Calculated properties

Mg2IrIn3 (P63/mmc) was studied in DFT-r2SCAN, where its average volume of magnesium atoms by Bader partitioning equals 8.1 Å3, its average volume of iridium atoms by Bader partitioning equals 31.8 Å3 and its average volume of indium atoms by Bader partitioning equals 25.9 Å3.
Within r2SCAN+rVV10, ZnAu2GeTe4 (I-42m, No. 121) is found to have an average volume of zinc atoms by Bader partitioning of 17.7 Å3, an average volume of gold atoms by Bader partitioning of 28.6 Å3, an average volume of germanium atoms by Bader partitioning of 21.7 Å3 and an average volume of tellurium atoms by Bader partitioning of 35.0 Å3.
Mg5Sn6 (C2/m, No. 12) was studied in DFT-r2SCAN, where its average volume of magnesium atoms by Bader partitioning equals 7.7 Å3 and its average volume of tin atoms by Bader partitioning equals 39.5 Å3.
Within DFT-r2SCAN, YNi3CuAl (P2/m, No. 10) is found to have an average volume of yttrium atoms by Bader partitioning of 14.6 Å3, an average volume of nickel atoms by Bader partitioning of 15.6 Å3, an average volume of copper atoms by Bader partitioning of 15.7 Å3 and an average volume of aluminum atoms by Bader partitioning of 7.6 Å3.
Within DFT-r2SCAN, TiPt2Zn2Ga (Pmc2_1, No. 26) is found to have an average volume of titanium atoms by Bader partitioning of 10.1 Å3, an average volume of platinum atoms by Bader partitioning of 22.1 Å3, an average volume of zinc atoms by Bader partitioning of 12.6 Å3 and an average volume of gallium atoms by Bader partitioning of 12.7 Å3.
Within DFT-r2SCAN, CeAuGe (P6_3/mmc, No. 194) is found to have an average volume of cerium atoms by Bader partitioning of 21.3 Å3, an average volume of gold atoms by Bader partitioning of 25.9 Å3 and an average volume of germanium atoms by Bader partitioning of 22.8 Å3.
Cs3KCu2P2 (Pm, No. 6) was studied in r2SCAN+rVV10, where its average volume of cesium atoms by Bader partitioning equals 35.6 Å3, its average volume of potassium atoms by Bader partitioning equals 22.8 Å3, its average volume of copper atoms by Bader partitioning equals 20.9 Å3 and its average volume of phosphorus atoms by Bader partitioning equals 36.1 Å3.
ordered InSb0.75As0.25 (P-43m, No. 215) was studied in r2SCAN+rVV10, where its average volume of indium atoms by Bader partitioning equals 26.5 Å3, its average volume of antimony atoms by Bader partitioning equals 41.0 Å3 and its average volume of arsenic atoms by Bader partitioning equals 34.5 Å3.
Ba2CuMoO6 (C2, No. 5) was studied in r2SCAN+U, where its average volume of barium atoms by Bader partitioning equals 22.3 Å3, its average volume of copper atoms by Bader partitioning equals 9.0 Å3, its average volume of molybdenum atoms by Bader partitioning equals 8.2 Å3 and its average volume of oxygen atoms by Bader partitioning equals 12.8 Å3.
Within DFT-r2SCAN, ErPdGe (Imm2, No. 44) is found to have an average volume of erbium atoms by Bader partitioning of 15.5 Å3, an average volume of palladium atoms by Bader partitioning of 21.3 Å3 and an average volume of germanium atoms by Bader partitioning of 19.9 Å3.
Within r2SCAN+rVV10, La8SiBi5 (I-4, No. 82) is found to have an average volume of lanthanum atoms by Bader partitioning of 26.3 Å3, an average volume of silicon atoms by Bader partitioning of 36.6 Å3 and an average volume of bismuth atoms by Bader partitioning of 43.7 Å3.
Within DFT-r2SCAN, Sc4GeSe3 (I4/mmm, No. 139) is found to have an average volume of scandium atoms by Bader partitioning of 11.5 Å3, an average volume of germanium atoms by Bader partitioning of 30.9 Å3 and an average volume of selenium atoms by Bader partitioning of 29.2 Å3.